Calculated properties

Compound	Symmetry	Case	Theory	Adsorption energy of H2O on a metal or metalloid ion [eV]	Adsorption energy of NH3 on a metal or metalloid ion [eV]	Adsorption energy of H2O on a metal or metalloid ion less that of NH3 [eV]
BaV₂TeO₈(10-2) surface	#14	-	r²SCAN	-0.81	-0.71	-0.10
Cr₅IrTa₆O₂₄(20-1) surface	#10	on: cation	r²SCAN+U	-1.58	-2.45	0.86